Calculated properties

At the r²SCAN level, hafnium titanate (HfTiO4) (I41/a) shows an electron mass (in the ab plane) of 2.0 m_e.